Calculated properties

| formula | space group | functional | free-carrier plasma energy without interband screening [eV] | lowest principal unscreened plasma frequency [eV] | lowest volume plasmon energy E$_p$ [eV] | α$_s$ (opaque sample) [%] | daylight transmittance of a 10 nm film [%] | hyperbolic bandwidth [eV] |
|---|---|---|---|---|---|---|---|---|
| V$_{12}$Al$_3$C$_8$ | No. 193 | r²SCAN | 2.73 | 1.10 | 12.99 | 46 | 21 | 0.00 |
| ScPdPtAu | No. 119 | r²SCAN | 4.67 | 3.96 | 10.86 | 46 | 20 | 0.00 |